Simulation summary

Cd4RhCu (I422) by PBEsol → lowest zone-center optical phonon frequency (negative if imaginary) 66.64 cm⁻¹
NiAlGe (F-43m), external pressure of 16 GPa by N12 → lowest zone-center optical phonon frequency (negative if imaginary) 263.5 cm⁻¹
WCo4Al3 (I4/mmm) by PBEsol → lowest zone-center optical phonon frequency (negative if imaginary) 166.8 cm⁻¹
AgSn (P21/m) by PET-OMat-S (machine-learned potential) → lowest zone-center optical phonon frequency (negative if imaginary) 47.30 cm⁻¹
CsLuTeSe (R3m) by r2SCAN+D3(BJ)-ATM → lowest zone-center optical phonon frequency (negative if imaginary) 53.90 cm⁻¹, average high-frequency dielectric constant 5.658, directionally averaged long-wavelength refractive index 2.379, birefringence Δn (ne − no) -0.224
Rb2AgTlI4 (P2/m) by PBEsol → lowest zone-center optical phonon frequency (negative if imaginary) -37.60 cm⁻¹, average high-frequency dielectric constant 4.274, directionally averaged long-wavelength refractive index 2.067
LiZrPdGa (F-43m) by PBEsol → lowest zone-center optical phonon frequency (negative if imaginary) 167.7 cm⁻¹, birefringence Δn (ne − no) 0.000
TaNb3AsBi3 (Pmm2) by MACE-MPA-0 (machine-learned potential) → lowest zone-center optical phonon frequency (negative if imaginary) 30.25 cm⁻¹
ordered Sn0.75Si0.25O2 (Cmmm) by PBEsol → lowest zone-center optical phonon frequency (negative if imaginary) 119.3 cm⁻¹, lattice thermal conductivity at 300 K, averaged over x, y and z 22.89 W/mK, Tr(κL)/3 at 300 K with zero isotopic mass variance 23.74 W/mK
WRu2Co (P4/mmm) by PBEsol → lowest zone-center optical phonon frequency (negative if imaginary) 122.1 cm⁻¹, ρph(300 K) in the ab plane 11.39 micro-ohm cm, phonon-limited resistivity along the c axis at 300 K 13.39 micro-ohm cm, electron-phonon coupling strength λ 0.383, electron mean free path at 300 K 7.483 nm
Ba3FeBi2O9 (P-3m1) by PBEsol → lowest zone-center optical phonon frequency (negative if imaginary) 32.37 cm⁻¹
Hf8Rh2AgAu (I4/mmm), ε_biax = -3% in the (110) plane by PBEsol → lowest zone-center optical phonon frequency (negative if imaginary) 60.57 cm⁻¹